{"formula": "Sn2Ge2SSe3", "sg": "Pm", "case": "+3% biaxial strain in the (001) plane", "xc": "rev-vdW-DF2", "volume per atom [Å3/atom]": 27.0}
{"formula": "Gd2ZrO5", "sg": "Cmcm", "xc": "HSE06, on the structure from r2SCAN+U, of the electrons alone, at long wavelengths", "birefringence": 0.046, "refractive index": 1.882}
{"formula": "In4As2NP", "sg": "Cm", "case": "at 1 GPa", "xc": "PBEsol", "lowest optical phonon frequency at Γ (imaginary shown as negative) [cm^-1]": 28.95}
{"formula": "ditungsten carbide(101) slab", "sg": "Pnnm", "case": "top layer W, then C", "xc": "r2SCAN", "mean tensile surface stress (τ_11 + τ_22)/2 [N/m]": 1.6}
{"formula": "Hf(CN2)2", "sg": "Pbcn", "xc": "HSE06", "theoretical smallest direct gap [eV]": 4.14, "theoretical band-gap energy (incl. SOC) [eV]": 4.11}
{"formula": "TaRhGa", "sg": "P63/mmc", "xc": "r2SCAN", "unscreened free-carrier plasma energy ħω_p [eV]": 5.58, "lowest of the three principal unscreened plasma energies [eV]": 4.30, "lowest bulk plasmon energy [eV]": 21.41, "−ε′/ε″ (633 nm)": 0.21, "solar absorptance of an opaque sample [%]": 39, "luminous transmittance T_lum for a 10 nm thin film [%]": 22}
{"formula": "Ta3W3Mo", "sg": "Cm", "case": "neutral V_Mo center, 28-atom cell", "xc": "r2SCAN", "electronic density of states near the Fermi level (within about 0.4 eV) [states/eV per atom]": 0.717}
{"formula": "TaAu3", "sg": "Pmmm", "xc": "r2SCAN", "electronic density of states near the Fermi level (within about 0.2 eV) [states/eV per atom]": 0.555, "Fermi velocity averaged over the Fermi surface [10⁵ m/s]": 5.497, "direction-averaged Drude plasma frequency [eV]": 5.640, "orientation-averaged ρλ product [10⁻¹⁶ Ω m²]": 10.66, "total energy with respect to the P4/mmm structure [meV per atom]": 71.66}
{"formula": "Sr2Pt4AlSi3", "sg": "P-4m2", "xc": "r2SCAN", "electronic density of states near the Fermi level (within about 0.4 eV) [states/eV per atom]": 0.501}
{"formula": "Ca2Cu2HfS5", "sg": "C2/m", "xc": "r2SCAN", "root-mean-square displacement of Ca along one axis at 298 K [Å]": 0.121, "root-mean-square displacement of Cu along one axis at 298 K [Å]": 0.115, "root-mean-square displacement of Hf along one axis at 298 K [Å]": 0.088, "root-mean-square displacement of S along one axis at 298 K [Å]": 0.092}
{"formula": "NbCrIr6", "sg": "P-6m2", "xc": "r2SCAN", "net spin moment [μB per atom]": 0.00}
{"formula": "LiZrP", "sg": "I4/mmm", "xc": "r2SCAN", "volume per atom [Å3/atom]": 16.0}
{"formula": "SrFe2I8", "sg": "C2/m", "xc": "r2SCAN+U+rVV10", "hole effective mass along [010] [m_0]": 1.3, "m_h at 11° to the (001) plane normal [m_0]": 9.3, "m_h* (11° from a) [m_0]": 26}
{"formula": "Ra2OsO6", "sg": "Fm-3m", "xc": "r2SCAN", "formation energy relative to the convex hull [meV per atom]": 0.0, "cohesive energy of the solid [eV/atom]": 5.16, "crystal density [g/cm^3]": 8.27, "heat of formation with spin-orbit effects included [eV/atom]": -2.037}
{"formula": "W3MoS8", "sg": "P-6m2", "xc": "r2SCAN+rVV10", "pressure coefficient of the band gap dE_g/dP [meV/GPa]": -32.0, "theoretical derivative of the band gap with respect to ln V [eV]": 1.32, "theoretical slope of the minimum direct gap vs. ln(V/V_0) [eV]": -0.82, "hydrostatic bulk modulus [GPa]": 41.1}
{"formula": "ZnHfN2", "sg": "I41/amd", "xc": "PBEsol", "bulk modulus [GPa]": 192}
{"formula": "CdCN2 (11-20) with a hexagonal MoTe2 (0001) overlayer", "xc": "r2SCAN+rVV10", "work of separation [J m⁻²]": 0.406, "closest atomic contact across the interface [Å]": 3.13, "interfacial dipole [eV]": -0.293}
{"formula": "Ba2CaMg3F12", "sg": "R-3m", "xc": "r2SCAN", "main component V_zz of the EFG tensor at Ba [×10²¹ V/m²]": -1.53, "EFG asymmetry parameter η at the Ba site": 0.00, "absolute value of eQV_zz/h at the barium nucleus [MHz]": 8.73, "maximum barium nuclear quadrupole resonance (NQR) frequency [MHz]": 4.37, "main component V_zz of the EFG tensor at Ca [×10²¹ V/m²]": 4.31, "EFG asymmetry parameter η at the Ca site": 0.00}
{"formula": "alpha-quartz SiO2", "sg": "P3221", "case": "interstitial F next to interstitial H", "xc": "r2SCAN", "donor level (0/+) above E_v [eV]": -0.37, "transition level (2-/0) above E_v [eV]": 5.58}
{"formula": "SrAu2Se2", "sg": "I41/amd", "xc": "r2SCAN+rVV10", "modulus of rigidity [GPa]": 9, "Young's modulus E [GPa]": 26}
{"formula": "AlCl2F", "sg": "Immm", "xc": "r2SCAN+SOC", "energy separation of the spin-split valence bands [meV]": 0.00, "k-linear spin-splitting coefficient of the valence band [eV Å]": 0.00, "CB spin splitting [meV]": 0.00, "spin-splitting coefficient α_CB [eV Å]": 0.00}
{"formula": "Ag2Ta3TeS6", "sg": "Amm2", "xc": "r2SCAN", "closest Ta–S contact distance [Å]": 2.45, "closest Ag–S contact distance [Å]": 2.58, "closest Te–S contact distance [Å]": 2.63}
{"formula": "C4H5LiO2", "sg": "C2/c", "xc": "r2SCAN+rVV10", "theoretical E_g [eV]": 4.04}
{"formula": "glassy O60Y40", "case": "C_Y center, mean over sites", "xc": "HSE06", "remark": "this method missed its lab check; a learned potential made the glass; only 2 of 5 sites gave a value", "vertical transition level (0 → -1) relative to the valence band maximum [eV]": 4.13, "E_c − E_vert(0→-1) [eV]": 1.07}
{"formula": "Sr2GeN2(001) slab", "sg": "P42/mbc", "xc": "r2SCAN", "surface ionization potential [eV]": 2.80}
{"formula": "AlSb (110) with a Ta2Se (001) overlayer", "xc": "r2SCAN+rVV10", "remark": "this method failed a lab check: work of separation", "work of separation [J m⁻²]": 0.27}
{"formula": "Pr3Si2O8Cl", "sg": "C2/c", "case": "at 300 K", "xc": "r2SCAN", "κ_ph ∥ a [W/(m K)]": 1.7, "lattice contribution to the b-axis thermal conductivity [W/(m K)]": 1.8, "LTC along the c-axis [W/(m K)]": 2.1}
{"formula": "vacancy-ordered double perovskite rubidium hexabromotellurate", "case": "conduction electrons", "xc": "r2SCAN+SOC", "thermopower S with 1e+18 carriers/cm³ at 900 K [μV/K]": -646, "thermopower S with 1e+19 carriers/cm³ at 900 K [μV/K]": -448, "thermopower S with 1e+20 carriers/cm³ at 900 K [μV/K]": -253, "thermopower S with 1e+21 carriers/cm³ at 900 K [μV/K]": -80}
{"formula": "potassium diiodoaurate", "sg": "R-3m", "xc": "r2SCAN+rVV10", "formation enthalpy [eV/atom]": -0.72}
{"formula": "Mn3B4", "sg": "Immm", "xc": "LDA", "E_FM − E_min (minimum over collinear and non-collinear orders) [meV per magnetic atom]": 8}
{"formula": "LaMg2SnSi", "sg": "I4mm", "xc": "r2SCAN", "R(450 nm) [%]": 48, "R(550 nm) [%]": 50, "R(633 nm) [%]": 54, "R(650 nm) [%]": 54}
{"formula": "Na5MnO4", "sg": "Pmn21", "xc": "r2SCAN+U", "Neel temperature [K]": 7.5, "magnetic transition temperature (MFA) [K]": 10, "Curie–Weiss temperature [K]": 0.39, "magnon band width [meV]": 2.3, "highest magnon speed [km/s]": 0.46}